WMoO₅ (Amm2, No. 38); r2SCAN; unit-cell volume 184.5 Å³; number of atoms in the cell 14
MnAl (P4/mmm); PBEsol; conventional cell volume 25.50 Å³; number of atoms in the cell 2; volume per atom 12.75 Å³
WGe₂ (tungsten digermanide) (I4/mmm, No. 139); PET-OMat-S (machine-learned potential); unit cell volume (6 atoms) 92.68 Å³
VFeSi (Pnma, No. 62); r2SCAN; cell volume V 148.7 Å³; number of formula units Z 4; volume per atom 12.39 Å³
Fe₂CrO₄ (chromium ferrite) (P4̄m2, No. 115); r²SCAN+U; unit-cell volume (Z = 4) 301.0 Å³
HfZr₂N₃ (P2₁/m, No. 11); MACE-MPA-0 (machine-learned potential); unit-cell volume (12 atoms) 144.6 Å³
KRbU₂O₆ (Fm3̄m, No. 225); MACE-MPA-0 (machine-learned potential); unit cell volume 657.7 Å³; number of formula units Z 4
Mg₅TaIr₆ (Immm, No. 71); r2SCAN; unit cell volume 358.3 Å³; number of formula units Z 2
YCuW₂O₈ (P2/c, No. 13); HSE06; cell volume V 298.8 Å³; number of atoms in the cell 24
La₂RuRhGe₂ (P4̄m2, No. 115); PBEsol; unit cell volume (Z = 1) 127.4 Å³
Sc₆Co₅Cu₃Sn₆ (P3m1, No. 156); r2SCAN; unit-cell volume 356.8 Å³; number of atoms in the cell 20; volume per atom 17.84 Å³
CsLi3Nb4S12 (Im-3); r2SCAN; unit cell volume 801.9 Å³; number of formula units Z 2